Calculated properties

When Hf4GaSiC2 [P-6m2] is calculated with r2SCAN, the formation energy is -0.84 eV/atom.